Calculated properties

Pd12InGa3 (space group P4/mmm) by r2SCAN -> volume of the unit cell 239.8 Å³, number of atoms in the cell 16
perovskite CsCaF3 by WC -> volume of the unit cell (Z = 1) 90.79 Å³, volume per atom 18.16 Å³
Pd3Cu2 (space group R-3m) by EAM (force field) -> volume of the unit cell (hexagonal axes, 15 atoms) 207.4 Å³
TiWAl2Co2 (space group C222_1) by PBE -> volume of the unit cell (Z = 4) 320.3 Å³